| Crystal | Symmetry | Method | Result |
|---|---|---|---|
| Cu3TiZn4 | P4/mmm | r²SCAN | PDOS(EF) of titanium 3d orbitals per eV per atom of Ti 1.49; PDOS(EF) of copper 3d orbitals per eV per atom of Cu 0.085; PDOS(EF) of zinc 3d orbitals per eV per atom of Zn 0.012 |
| LuNi5Sn | Pnma | r²SCAN | PDOS(EF) of lutetium 5d orbitals per eV per atom of Lu 0.31; PDOS(EF) of lutetium 4f orbitals per eV per atom of Lu 0.003; PDOS(EF) of nickel 3d orbitals per eV per atom of Ni 0.89; PDOS(EF) of tin 5s orbitals per eV per atom of Sn 0.049; PDOS(EF) of tin 5p orbitals per eV per atom of Sn 0.38 |